Calculated properties

Formula  Symmetry  Functional  Result
SnIn2PdSr  I4mm  r2SCAN  unit cell volume 257.1 Å³; number of formula units Z 2
Al2Be3Co  R3m  r2SCAN  unit cell volume (hexagonal axes) 185.0 Å³; number of atoms in the cell 18
V3Ti  P4/nmm  MEAM (force field)  unit cell volume (Z = 2) 117.5 Å³
SnGe2O6  C2  SevenNet-l3i5 (machine-learned potential)  unit cell volume (18 atoms) 280.0 Å³; volume per atom 15.56 Å³